When GeAs4Se7 (P-3m1) is calculated with r2SCAN+rVV10, the calculated change in the smallest direct energy gap per unit volumetric strain is 3.44 eV and the inverse volume compressibility is 36.5 GPa.

When W(PO₄)₂ (P3̄m1, trigonal) is calculated with r2SCAN+rVV10, the calculated change in the smallest direct energy gap per unit volumetric strain is -2.16 eV and the inverse volume compressibility is 64.3 GPa.

We ran r2SCAN+rVV10 on SrAgBiS3 (P21/m) and found that its calculated change in the smallest direct energy gap per unit volumetric strain is -2.76 eV and its inverse volume compressibility is 50.9 GPa.

When Y₂SiO₄(CO₃) (P1̄, triclinic) is calculated with DFT (r2SCAN), the calculated change in the smallest direct energy gap per unit volumetric strain is -1.83 eV and the inverse volume compressibility is 137 GPa.

We ran r2SCAN+U on AgMnF₄ (P2₁/c, monoclinic) and found that its calculated change in the smallest direct energy gap per unit volumetric strain is 1.89 eV, its relative change in magnetic moment per unit volumetric strain, (dM/M)/(dV/V) is 0.00 and its inverse volume compressibility is 56.8 GPa.

We ran r2SCAN+U on FeSn₂V₃(PO₄)₆ (P1, triclinic) and found that its calculated change in the smallest direct energy gap per unit volumetric strain is 2.45 eV, its relative change in magnetic moment per unit volumetric strain, (dM/M)/(dV/V) is 0.06 and its inverse volume compressibility is 45.8 GPa.